First-principles data

1. Sr2CuAgF8 (space group Fmmm, #69): r2SCAN mean distance from Cu to its 4 nearest neighbours 1.910 Å